Simulation summary

With RPBE, we obtain for K4Nb6O17 (space group Pna21) a formation energy of -2.46 eV/atom.
Calculations on Sr4InSnN2 (space group Amm2, #38) with r2SCAN+rVV10 yield a nearest neighbours (Sr–N) of 2.53 Å and a nearest neighbours (In–Sn) of 3.08 Å.
Calculations on zinc blende GaP with r2SCAN + SOC yield a valence split off energy of 0.081 eV, a valence spin splitting of 0.00 meV and a conduction spin splitting of 0.00 meV.
Calculations on the (100) surface of Si2Se3S (space group Cm) (ending in Se over S and, on the other side, ending in 2 Se over 2 Si) with r2SCAN+rVV10 yield a mean surface energy of 0.12 J/m² and a mean tensile surface stress averaged over directions of 0.1 N/m.
Calculations on C12H12Br2N8 (space group C2/c) with r2SCAN+rVV10 yield a mean Bader basin volume (C) of 9.5 Å³, a mean Bader basin volume (H) of 6.3 Å³, a mean Bader basin volume (N) of 12.8 Å³ and a mean Bader basin volume (Br) of 37.2 Å³.
With r²SCAN, we obtain for MgAlON (space group Pca21, #29) (at 600 K) a lattice thermal conductivity within one 100 nm grain (a) of 20 W/(m K), a lattice thermal conductivity within one 100 nm grain (b) of 17 W/(m K) and a lattice thermal conductivity within one 100 nm grain (c) of 24 W/(m K).
With r²SCAN, we obtain for Ba2AgAu3Ga4 (space group P-4m2, #115) an absorption of a small sphere in water (400 to 700 nm) of 23 μm²/μm³ and an absorption of a small sphere in water (700 to 1350 nm) of 5.0 μm²/μm³.
With r²SCAN, we obtain for ZrTi2Ni9 (space group R-3m, #166) a plasma energy of 2.0 eV, a root mean square Fermi speed of 0.27 ×10⁶ m/s, a coupling weighted logarithmic mean phonon energy of 23 meV, a coupling weighted root mean square phonon energy of 27 meV, a lambda times mean square phonon energy of 61 meV² and a phonon energy below which half of lambda lies of 28 meV.
Calculations on an ultrathin sheet of NpI3 (space group Cmcm, #63) (2 layers) with r2SCAN+D3(BJ) yield a cleavage energy of 0.26 J/m2.
With AM05, we obtain for BeO2 (space group Pa-3, #205) a lowest optical phonon at the zone centre (negative if imaginary) of 374.7 cm⁻¹, a mean electronic relative permittivity of 3.792, a long-wavelength refractive index (mean over directions) of 1.947 and a birefringence (extraordinary less ordinary index) of 0.000.
With r²SCAN, we obtain for HoPdAs (space group Pnma) a bulk modulus of 119 GPa.
With r2SCAN with HSE06 band edges, we obtain for crystalline WZrC2 on an a-HfO2 substrate, with 7 O/nm² at the interface (remark: a learned potential made the glass; doubtful) a hole barrier of 3.851 eV.